Computed values

| crystal | space group | system | functional | remark | result |
|---|---|---|---|---|---|
| Pd3TiMg2 | Cmmm, No. 65 | - | r²SCAN | - | position of the reflectivity dip 410 nm; reflectivity at the dip wavelength 43 % |
| In2Ca2O5 | Pnma, No. 62 | - | r²SCAN | - | bulk modulus B0 109 GPa |
| Ga2SSe2 | I4_1md, No. 109 | S_i^{×}, 50-atom cell, from the pure elements | LDA | doubtful: it includes the strain energy of another functional's geometry | formation enthalpy 0.00 eV |
| Ru2HgRbO8 | C2/m, No. 12 | - | r²SCAN | - | valence-band separation Ev1 − Ev2 within the VBM spin channel 0.17 eV |